Simulation summary

| Formula | Space group | Method | Unit cell volume [Å³] | Number of atoms in the cell |
|---|---|---|---|---|
| SrNbNO2 | I4/mcm | MS2 | 264.9 | 20 |